Task: estimate the r2SCAN result for CoRh2Ga8 (space group C2/m).
Answer: mean net atomic charge of Co from Bader analysis -0.54 e, mean net atomic charge of Rh from Bader analysis -0.83 e and mean net atomic charge of Ga from Bader analysis 0.27 e

Task: estimate the HSE06, with r2SCAN's spin-orbit correction and a shift set by hand result for YCuOSe (space group P4/nmm, tetragonal) (light: 520, lifetime: 1, gap: HSE06, bands: semilocal, shift: -0.12) (remark: with an input set by hand).
Answer: theoretical cell absorber E_g 2.26 eV
When it is measured, the optical gap is 2.58 eV (polycrystal, bulk).